HSE06 hybrid DFT run on Sn4PS2Cl (C2) finished: theoretical smallest direct gap = 1.05 eV
HSE06 hybrid DFT run on CsTlCoCl6 (C2) finished: theoretical smallest direct gap = 3.41 eV, bandgap calculated with spin–orbit coupling (SOC) = 3.41 eV
HSE06 hybrid DFT run on UPo3 (P21/m) finished: theoretical smallest direct gap = 0.41 eV
r²SCAN+rVV10 run on La2Sn2O5 (R-3m) finished: theoretical smallest direct gap = 2.13 eV
HSE06 hybrid DFT run on LiLuIn2F6 (Fm-3m) finished: theoretical smallest direct gap = 4.00 eV, bandgap calculated with spin–orbit coupling (SOC) = 3.98 eV
r2SCAN meta-GGA run on Ag2MnGeS4 (I-4) finished: theoretical smallest direct gap = 1.56 eV
HSE06 hybrid DFT run on Ge2MoO7 (C2) finished: theoretical smallest direct gap = 3.86 eV
HSE06 hybrid DFT run on C4H9ClO2S (P21/c) finished: theoretical smallest direct gap = 6.10 eV, bandgap calculated with spin–orbit coupling (SOC) = 6.09 eV
HSE06 hybrid DFT run on Rb2CaCeSe4 (P2/m) finished: theoretical smallest direct gap = 1.98 eV, bandgap calculated with spin–orbit coupling (SOC) = 1.63 eV, theoretical lowest direct bandgap including spin-orbit interaction = 1.80 eV
HSE06 hybrid DFT run on KCeCr2O8 (P-3m1) finished: theoretical smallest direct gap = 1.93 eV
HSE06 hybrid DFT run on Pb2InPuBr8 (P2/m) finished: theoretical smallest direct gap = 2.19 eV
HSE06 hybrid DFT run on TmAgP2Se6 (P-31c) (remark: 4f levels left out) finished: theoretical smallest direct gap = 2.60 eV
HSE06 hybrid DFT run on GaTa4Te4S4 (F-43m) finished: theoretical smallest direct gap = 0.65 eV
HSE06 hybrid DFT run on AsN9 (P21/c) finished: theoretical smallest direct gap = 4.83 eV, bandgap calculated with spin–orbit coupling (SOC) = 4.82 eV, theoretical density = 1.81 g/cm³, energy relative to competing phases = 772 meV atom⁻¹
HSE06 hybrid DFT run on V2O3F (Cmcm) finished: theoretical smallest direct gap = 2.05 eV
HSE06 hybrid DFT run on C12H11BrO4S (P-1) finished: theoretical smallest direct gap = 4.41 eV, bandgap calculated with spin–orbit coupling (SOC) = 4.28 eV
HSE06 hybrid DFT run on Li2BeCl4 (Pnma) finished: theoretical smallest direct gap = 7.82 eV
HSE06 hybrid DFT run on CsBaPuO4 (I4mm) finished: theoretical smallest direct gap = 3.11 eV
HSE06 hybrid DFT run on ordered Ga0.2Al0.8N (I-4m2) finished: theoretical smallest direct gap = 4.61 eV, bandgap calculated with spin–orbit coupling (SOC) = 4.43 eV, theoretical density = 3.88 g/cm³, energy relative to competing phases = 25 meV atom⁻¹
HSE06 hybrid DFT run on Cs2Mg3VF12 (C2/m) finished: theoretical smallest direct gap = 3.43 eV
HSE06 hybrid DFT run on K3Ce2ScS6 (C2/m) finished: theoretical smallest direct gap = 2.83 eV
HSE06 hybrid DFT run on Na2TiOS2 (P21/c) finished: theoretical smallest direct gap = 3.66 eV
HSE06 hybrid DFT run on K4CdP2 (R-3m) finished: theoretical smallest direct gap = 1.62 eV, bandgap calculated with spin–orbit coupling (SOC) = 1.52 eV
HSE06 hybrid DFT run on sodium trichloromercurate (Pnma) finished: theoretical smallest direct gap = 4.11 eV
HSE06 hybrid DFT run on Eu2UO5 (C2/c) finished: theoretical smallest direct gap = 0.22 eV
HSE06 hybrid DFT run on TlTiF5 (Imma) finished: theoretical smallest direct gap = 4.25 eV, bandgap calculated with spin–orbit coupling (SOC) = 4.21 eV, theoretical lowest direct bandgap including spin-orbit interaction = 4.25 eV
HSE06 hybrid DFT run on CeCr6S8 (R-3) finished: theoretical smallest direct gap = 0.55 eV
HSE06 hybrid DFT run on Ba3CrTa2O9 (C2/m) finished: theoretical smallest direct gap = 2.42 eV, bandgap calculated with spin–orbit coupling (SOC) = 2.26 eV
r²SCAN+U run on CaMn6SiO12 (I41/acd) finished: theoretical smallest direct gap = 0.91 eV
r²SCAN+rVV10 run on PbCm2Br2 (P-3m1) finished: theoretical smallest direct gap = 0.28 eV
HSE06 hybrid DFT run on BiTeO4 (C2) finished: theoretical smallest direct gap = 3.88 eV, bandgap calculated with spin–orbit coupling (SOC) = 3.54 eV, theoretical lowest direct bandgap including spin-orbit interaction = 3.72 eV
HSE06 hybrid DFT run on K3PaU2O9 (P-3m1) finished: theoretical smallest direct gap = 3.92 eV